Simulation summary

[r2SCAN meta-GGA] rhombohedral Ta8Os (R-3) (remark: 66% if the elements aren't told apart): area fraction of the dominant facet family in the Wulff shape = 34 %